Computed values

Formula; Symmetry; Functional; Result
chalcopyrite AlLiTe2; -; Boltzmann equation in the hybrid HSE06; "off-diagonal share of the lattice thermal conductivity at 300 K in an HSE06 BTE calculation 1.26 %; κ_L,max/κ_L,min at 300 K (HSE06, BTE) 1.33; phonon thermal conductivity κ_ph at 300 K in the direction of poorest heat conduction, calculated with HSE06 6.65 W/(m K); average phonon linewidth-to-frequency ratio at 300 K from the Boltzmann transport equation with HSE06 1.25 %; average lattice thermal conductivity at 300 K from the Boltzmann transport equation (HSE06) 7.38 W/(m K)"
ordered In0.5Al0.5N; Pna21; Boltzmann equation in the hybrid HSE06; "off-diagonal share of the lattice thermal conductivity at 300 K in an HSE06 BTE calculation 0.19 %; κ_L,max/κ_L,min at 300 K (HSE06, BTE) 1.07; lattice thermal conductivity along the least conductive direction at 300 K (BTE, HSE06) 52.60 W/(m K); average phonon linewidth-to-frequency ratio at 300 K from the Boltzmann transport equation with HSE06 0.40 %; orientation-averaged phonon thermal conductivity at 300 K calculated with the HSE06 hybrid functional 54.8 W/(m K)"